First-principles data

r2SCAN+rVV10 run on monoclinic RbFeTe₂ (C2/c) finished: 4p-projected electron count per Rb site in the occupied bands = 6.0, VBM-referenced center of mass of the occupied Rb 4p partial DOS = -11.37 eV, 3d-projected electron count per Fe site in the occupied bands = 6.5, VBM-referenced center of mass of the occupied Fe 3d partial DOS = -3.64 eV, 5s-projected electron count per Te site in the occupied bands = 1.9, VBM-referenced center of mass of the occupied Te 5s partial DOS = -10.77 eV
r2SCAN+rVV10 run on monoclinic ZrTiSe₄ (P2/m) finished: 4d-projected electron count per Zr site in the occupied bands = 2.7, 3d-projected electron count per Ti site in the occupied bands = 2.6, band center ε_3d − E_F of occupied Ti states = -2.97 eV, 4p-projected electron count per Se site in the occupied bands = 4.5, band center ε_4p − E_F of occupied Se states = -2.88 eV
r²SCAN run on hexagonal TbNiIn (P6̄2m) finished: 5d-projected electron count per Tb site in the occupied bands = 2.2, band center ε_5d − E_F of occupied Tb states = -2.10 eV, 3d-projected electron count per Ni site in the occupied bands = 8.9, band center ε_3d − E_F of occupied Ni states = -1.62 eV, 5s-projected electron count per In site in the occupied bands = 1.1, band center ε_5s − E_F of occupied In states = -5.88 eV
r2SCAN+rVV10 run on tetragonal K₂MgSnS₄ (I4̄) finished: 3p-projected electron count per K site in the occupied bands = 6.0, VBM-referenced center of mass of the occupied K 3p partial DOS = -12.57 eV, 5s-projected electron count per Sn site in the occupied bands = 1.1, VBM-referenced center of mass of the occupied Sn 5s partial DOS = -7.70 eV, 5p-projected electron count per Sn site in the occupied bands = 2.0, 3p-projected electron count per S site in the occupied bands = 5.0
r²SCAN run on rhombohedral FrBe₂(BO₃)F₂ (R32) finished: 2p-projected electron count per B site in the occupied bands = 1.1, VBM-referenced center of mass of the occupied B 2p partial DOS = -3.94 eV, 2p-projected electron count per O site in the occupied bands = 5.0, VBM-referenced center of mass of the occupied O 2p partial DOS = -2.57 eV, 2p-projected electron count per F site in the occupied bands = 5.7, VBM-referenced center of mass of the occupied F 2p partial DOS = -1.93 eV
r²SCAN run on tetragonal Y₂Ni₃AuSn₄ (P4̄m2) finished: 4d-projected electron count per Y site in the occupied bands = 2.1, band center ε_4d − E_F of occupied Y states = -2.36 eV, 3d-projected electron count per Ni site in the occupied bands = 9.0, band center ε_3d − E_F of occupied Ni states = -1.87 eV, 5d-projected electron count per Au site in the occupied bands = 9.6, band center ε_5d − E_F of occupied Au states = -5.42 eV
r²SCAN run on tetragonal ScFeRh₄Al₂ (P4/mmm) finished: 3d-projected electron count per Sc site in the occupied bands = 1.8, band center ε_3d − E_F of occupied Sc states = -3.17 eV, 3d-projected electron count per Fe site in the occupied bands = 6.4, band center ε_3d − E_F of occupied Fe states = -3.99 eV, 4d-projected electron count per Rh site in the occupied bands = 8.4, band center ε_4d − E_F of occupied Rh states = -3.13 eV
r2SCAN+rVV10 run on monoclinic AuAsO₂ (C2) finished: 2p-projected electron count per O site in the occupied bands = 4.8, VBM-referenced center of mass of the occupied O 2p partial DOS = -4.49 eV
r²SCAN run on orthorhombic HfCu₂Ga₃ (Cmmm) finished: 4p-projected electron count per Ga site in the occupied bands = 2.3, band center ε_4p − E_F of occupied Ga states = -3.89 eV
r²SCAN run on monoclinic La₄N₂S₃ (C2/c) finished: 5d-projected electron count per La site in the occupied bands = 1.7, VBM-referenced center of mass of the occupied La 5d partial DOS = -2.37 eV, 4f-projected electron count per La site in the occupied bands = 0.2, VBM-referenced center of mass of the occupied La 4f partial DOS = -0.93 eV, 2p-projected electron count per N site in the occupied bands = 3.8, VBM-referenced center of mass of the occupied N 2p partial DOS = -0.88 eV
r²SCAN run on orthorhombic La₃Al₃Si₂ (Cmcm) finished: 3p-projected electron count per Si site in the occupied bands = 2.9, band center ε_3p − E_F of occupied Si states = -2.84 eV
r2SCAN+U+rVV10 run on monoclinic CsZnTiCl₆ (C2) finished: 3p-projected electron count per Cl site in the occupied bands = 5.6, VBM-referenced center of mass of the occupied Cl 3p partial DOS = -2.97 eV